Calculated properties

## AlScO3 (space group Pm-3m)
r2SCAN+rVV10 results
cell volume V (Z = 1): 46.78 Å³

## CdSn2I6 (space group C2/m)
rVV10 results
unit-cell volume (Z = 2): 717.9 Å³
volume per atom: 39.89 Å³